{"formula": "AlB2-type DyGa2", "xc": "r²SCAN", "cell volume (3 atoms) [Å³]": 61.77, "volume per atom [Å³]": 20.59}
{"formula": "CN2Nb3", "sg": "P6322", "xc": "PET-OMAD-S (machine-learned potential)", "cell volume V (Z = 2) [Å³]": 127.0}
{"formula": "gallium tin selenide (GaSn4Se6)", "sg": "Cc", "xc": "r²SCAN+rVV10", "cell volume V (Z = 4) [Å³]": 1299}
{"formula": "erbium terbium iron phosphide (ErTb2FeP2)", "sg": "Pnma", "xc": "PBE", "unit cell volume (Z = 4) [Å³]": 483.4, "volume per atom [Å³]": 20.14}
{"formula": "lanthanum molybdenum oxide (La2MoO6)", "sg": "I-42m", "xc": "r²SCAN+U", "cell volume [Å³]": 298.3, "number of atoms in the cell": 18, "volume per atom [Å³]": 16.57}
{"formula": "intermetallic NiPt2Ag3Bi6", "sg": "R-3", "xc": "r²SCAN", "conventional cell volume (hexagonal axes, 36 atoms) [Å³]": 861.2}
{"formula": "ordered Sn0.1Si0.3Ge0.6", "sg": "Cm", "xc": "SevenNet-0 (machine-learned potential)", "unit cell volume (20 atoms) [Å³]": 470.6}
{"formula": "B6NaSi", "sg": "Imma", "xc": "r²SCAN+rVV10", "unit cell volume (64 atoms) [Å³]": 602.2, "volume per atom [Å³]": 9.410}
{"formula": "In5Lu6O18Sb", "sg": "P1", "xc": "r²SCANh", "volume of the unit cell [Å³]": 402.0, "number of formula units Z": 1}
{"formula": "Li8HgAl2", "sg": "R-3m", "xc": "r²SCAN", "unit-cell volume (hexagonal axes, Z = 3) [Å³]": 560.0}
{"formula": "titanium niobium boride (TiNb2B4)", "sg": "Immm", "xc": "PET-OMAD-S (machine-learned potential)", "conventional cell volume [Å³]": 140.5, "number of atoms in the cell": 14}
{"formula": "Pb2Cd(BO3)2", "sg": "R-3", "xc": "vdW-DF3-opt2", "unit cell volume (hexagonal axes) [Å³]": 505.2, "number of atoms in the cell": 33, "volume per atom [Å³]": 15.31}
{"formula": "SbScSe4Tl2", "sg": "R-3m", "xc": "r²SCAN+rVV10", "unit cell volume (hexagonal axes) [Å³]": 649.7, "number of formula units Z": 3}
{"formula": "barium beryllium fluoride (BaBeF4)", "sg": "I41/a", "xc": "r²SCAN", "conventional cell volume [Å³]": 335.5, "number of atoms in the cell": 24}
{"formula": "rubidium thallium scandium chloride (Rb2TlScCl6)", "sg": "P4/mmm", "xc": "rev-vdW-DF2", "cell volume V (10 atoms) [Å³]": 328.7, "volume per atom [Å³]": 32.87}
{"formula": "RbK2LaBr6", "sg": "R3", "xc": "MACE-MPA-0+D3(BJ) (machine-learned potential)", "volume of the unit cell (hexagonal axes, 30 atoms) [Å³]": 1226}
{"formula": "europium chromium arsenide (EuCr2As2)", "sg": "I4/mmm", "xc": "r²SCAN", "volume of the unit cell [Å³]": 199.8, "number of atoms in the cell": 10}
{"formula": "Cr2FeAl", "sg": "F-43m", "xc": "r²SCAN", "remark": "doubtful", "conventional cell volume [Å³]": 201.6, "number of formula units Z": 4}
{"formula": "nickel manganese fluoride (Ni4Mn5F18)", "sg": "P321", "xc": "r²SCAN+U", "unit cell volume (27 atoms) [Å³]": 324.8}
{"formula": "intermetallic Ti3Cu", "sg": "Pm-3m", "xc": "PET-OMat-S (machine-learned potential)", "unit cell volume (Z = 1) [Å³]": 62.73}
{"formula": "LaFeCo2", "sg": "C2/m", "xc": "PBEsol", "remark": "doubtful: it relaxed to a cell whose proportions differ from the given one's by over 8%", "cell volume V [Å³]": 135.4, "number of formula units Z": 2, "volume per atom [Å³]": 16.92}
{"formula": "intermetallic La3Pd", "sg": "Cmcm", "xc": "r²SCAN", "volume of the conventional unit cell (Z = 4) [Å³]": 503.4, "volume per atom [Å³]": 31.46}
{"formula": "titanium manganese silicide (Ti2Mn3Si)", "sg": "P63/mmc", "xc": "PBE", "unit cell volume [Å³]": 153.2, "number of atoms in the cell": 12}
{"formula": "CNNa phase III", "xc": "r²SCAN", "volume of the conventional unit cell (6 atoms) [Å³]": 94.38}
{"formula": "CH2N4", "sg": "P1", "xc": "HSE06+D3", "conventional cell volume (Z = 1) [Å³]": 73.33}
{"formula": "Co2SiP", "sg": "P21/c", "xc": "r²SCAN", "cell volume [Å³]": 180.8, "number of formula units Z": 4}
{"formula": "scandium indium oxide (Sc2In4O9)", "sg": "P-3c1", "xc": "PBEsol", "volume of the unit cell [Å³]": 370.8, "number of formula units Z": 2}
{"formula": "C5H3I2N", "sg": "Fmm2", "xc": "HSE06+D3(BJ)", "unit-cell volume [Å³]": 693.4, "number of formula units Z": 4}
{"formula": "intermetallic Co3Pd5", "sg": "P2/m", "xc": "r²SCAN", "remark": "not the ground state", "volume of the conventional unit cell (8 atoms) [Å³]": 111.8, "volume per atom [Å³]": 13.97}
{"formula": "thallium copper scandium sulfide (Tl4Cu5Sc9S18)", "sg": "P31m", "xc": "r²SCAN+rVV10", "unit cell volume (36 atoms) [Å³]": 775.4}
{"formula": "chromium manganese phosphide (Cr3Mn3P2)", "sg": "C2", "xc": "r²SCAN", "volume of the unit cell (Z = 4) [Å³]": 425.3, "volume per atom [Å³]": 13.29}
{"formula": "lithium tungsten oxide (LiWO3)", "sg": "Pnma", "xc": "r²SCAN+U", "unit-cell volume (Z = 4) [Å³]": 205.8}